Calculated properties

Q: What does DFT (PBEsol) give for BaSc7Sb4S4 in Pmmm?
A: The γ (most stable face and termination) is 0.52 J/m^2 and the WF of the most easily formed facet in its most stable termination is 1.96 eV.

Q: What does r2SCAN meta-GGA give for Hf5Rh2B12 (hafnium rhodium boride) in R-3m (element: Rh)?
A: The γ (most stable face and termination) is 1.92 J/m^2, the WF of the most easily formed facet in its most stable termination is 5.25 eV and the rhodium share of the lowest-energy facet viewed down the surface normal is 90 %.